Calculated properties

Formula	Symmetry	Theory	Remark	Result
Li8Si	No. 139	r2SCAN meta-GGA	doubtful	unit cell volume 311.5 Å³; number of atoms in the cell 18
TiAl2MgO6	No. 33	r2SCAN meta-GGA	-	unit cell volume 390.8 Å³; number of atoms in the cell 40
Ga2InP3	No. 119	PET-OMAD-S (machine-learned potential)	-	unit cell volume 261.6 Å³; number of atoms in the cell 12
Hg	No. 140	DFT (PBE)	-	unit cell volume 388.9 Å³; number of atoms in the cell 12
In3Al5Cu4Co2	No. 5	PET-OMat-S (machine-learned potential)	-	unit cell volume 436.1 Å³; number of formula units Z 2
AlGa4As5	No. 82	DFT (PBEsol)	-	unit cell volume 454.8 Å³; number of formula units Z 2
ordered Mg0.4Zn0.6Se	No. 119	r2SCAN meta-GGA	-	unit cell volume 482.4 Å³; number of atoms in the cell 20
ZnNiTa6	No. 200	DFT (PBEsol)	-	unit cell volume (8 atoms) 131.0 Å³
beta-ZnNi	No. 221	DFT (PBE)	-	unit cell volume 24.10 Å³; number of formula units Z 1; volume per atom 12.05 Å³
HfTeHBr	No. 160	r²SCAN+D3(BJ)	-	unit cell volume (hexagonal axes) 249.3 Å³; number of formula units Z 3
Mn10PrSi2	No. 129	DFT (PBE)	-	unit cell volume (26 atoms) 340.6 Å³; volume per atom 13.10 Å³
MgSiPAs	No. 24	DFT (PBEsol)	-	unit cell volume 351.1 Å³; number of atoms in the cell 16